{"formula": "beta-Ca3N2", "case": "H interstitial (H_i), in the growth that favours it most", "xc": "r2SCAN with HSE06 band edges", "formation energy with Fermi level at valence band top (charge +1) [eV]": -0.83, "formation energy with Fermi level at valence band top (charge -1) [eV]": 2.33}
{"formula": "calcite-type ScBO3", "sg": "#167", "case": "Si atom occupying a B lattice site (Si_B), in the growth that favours it most", "xc": "r2SCAN with HSE06 band edges", "formation energy with Fermi level at valence band top (charge +1) [eV]": -1.87, "formation energy with Fermi level at valence band top (charge 0) [eV]": 2.97, "formation energy with Fermi level at valence band top (charge -1) [eV]": 7.86}
{"formula": "Cd3TeS2", "sg": "#43", "case": "N atom occupying a Te lattice site (N_Te), in the growth that favours it most", "xc": "r2SCAN+rVV10 with HSE06 band edges", "remark": "further charges may be stable", "formation energy with Fermi level at valence band top (charge +1) [eV]": 4.19, "formation energy with Fermi level at valence band top (charge 0) [eV]": 3.50, "formation energy with Fermi level at valence band top (charge -1) [eV]": 3.71}
{"formula": "Cu2In2SeS3", "sg": "#5", "case": "Mg atom occupying an In lattice site (Mg_In), in the growth that favours it most", "xc": "r2SCAN with HSE06 band edges", "formation energy with Fermi level at valence band top (charge 0) [eV]": 0.87, "formation energy with Fermi level at valence band top (charge -1) [eV]": 0.92}
{"formula": "tetradymite-type Bi2TeSe2", "case": "Se-on-Bi antisite defect (Se_Bi), in the growth that favours it most", "xc": "r2SCAN+rVV10 with HSE06 band edges", "formation energy with Fermi level at valence band top (charge +1) [eV]": 0.96, "formation energy with Fermi level at valence band top (charge 0) [eV]": 1.59, "formation energy with Fermi level at valence band top (charge -1) [eV]": 1.91}
{"formula": "Y3GaS6", "sg": "#36", "case": "S self-interstitial (S_i), in the growth that favours it most", "xc": "r2SCAN with HSE06 band edges", "formation energy with Fermi level at valence band top (charge +2) [eV]": -0.33, "formation energy with Fermi level at valence band top (charge +1) [eV]": 0.78, "formation energy with Fermi level at valence band top (charge 0) [eV]": 1.26, "formation energy with Fermi level at valence band top (charge -1) [eV]": 3.85, "formation energy with Fermi level at valence band top (charge -2) [eV]": 5.75}
{"formula": "wurtzite AlAs", "sg": "P63mc", "case": "Mg on Al's site, in the growth that favours it most", "xc": "r2SCAN with HSE06 band edges", "formation energy with Fermi level at valence band top (charge 0) [eV]": 1.25, "formation energy with Fermi level at valence band top (charge -1) [eV]": 1.34}
{"formula": "Li2HfO3", "sg": "#15", "case": "Li self-interstitial (Li_i), in the growth that favours it most", "xc": "r2SCAN with HSE06 band edges", "remark": "further charges may be stable", "formation energy with Fermi level at valence band top (charge +1) [eV]": -3.53, "formation energy with Fermi level at valence band top (charge 0) [eV]": 1.94}
{"formula": "Ba3Sr4O7", "sg": "#71", "case": "Er atom occupying a Sr lattice site (Er_Sr), site 4i at 0 0 0.43, in the growth that favours it most", "xc": "r2SCAN with HSE06 band edges", "formation energy with Fermi level at valence band top (charge +1) [eV]": -2.90, "formation energy with Fermi level at valence band top (charge 0) [eV]": 0.95}
{"formula": "MgSnN2", "sg": "I-42d", "case": "Al on Mg's site, in equilibrium with the phases into which the crystal would decompose", "xc": "r2SCAN with HSE06 band edges", "formation energy with Fermi level at valence band top (charge +1) [eV]": -1.35, "formation energy with Fermi level at valence band top (charge 0) [eV]": 0.80}
{"formula": "PdSeO4", "sg": "C2/c", "case": "neodymium substitutional on palladium, host decomposition products as atomic reservoirs", "xc": "r2SCAN with HSE06 band edges", "formation energy with Fermi level at valence band top (charge +1) [eV]": -0.61, "formation energy with Fermi level at valence band top (charge 0) [eV]": 1.56, "formation energy with Fermi level at valence band top (charge -1) [eV]": 3.06}
{"formula": "Ca5Bi3F", "sg": "I4/mcm", "case": "O on Bi's site, site 8h at 0.34 0.84 0, in the growth that favours it most", "xc": "r2SCAN+rVV10 with HSE06 band edges", "formation energy with Fermi level at valence band top (charge +1) [eV]": 1.94, "formation energy with Fermi level at valence band top (charge 0) [eV]": 2.00, "formation energy with Fermi level at valence band top (charge -1) [eV]": 2.45}
{"formula": "RbLiHfS3", "sg": "#63", "case": "Ba atom occupying a Rb lattice site (Ba_Rb), in the growth that favours it most", "xc": "r2SCAN with HSE06 band edges", "remark": "further charges may be stable", "formation energy with Fermi level at valence band top (charge +1) [eV]": -1.98, "formation energy with Fermi level at valence band top (charge 0) [eV]": 0.52}
{"formula": "GeO", "sg": "#29", "case": "Li atom occupying a Ge lattice site (Li_Ge), in the growth that favours it most", "xc": "r2SCAN+rVV10 with HSE06 band edges", "formation energy with Fermi level at valence band top (charge 0) [eV]": 1.20, "formation energy with Fermi level at valence band top (charge -1) [eV]": 1.34}
{"formula": "GaAl3N4", "sg": "Cm", "case": "Fe on Ga's site, in the growth that favours it most", "xc": "r2SCAN with HSE06 band edges", "formation energy with Fermi level at valence band top (charge +3) [eV]": 0.28, "formation energy with Fermi level at valence band top (charge +2) [eV]": 0.16, "formation energy with Fermi level at valence band top (charge +1) [eV]": 0.47, "formation energy with Fermi level at valence band top (charge 0) [eV]": 1.39, "formation energy with Fermi level at valence band top (charge -1) [eV]": 5.03, "formation energy with Fermi level at valence band top (charge -2) [eV]": 10.49}
{"formula": "Mg2ZnO3", "sg": "#164", "case": "Al atom occupying a Mg lattice site (Al_Mg), in the growth that favours it most", "xc": "r2SCAN with HSE06 band edges", "formation energy with Fermi level at valence band top (charge +1) [eV]": -2.55, "formation energy with Fermi level at valence band top (charge 0) [eV]": 2.39}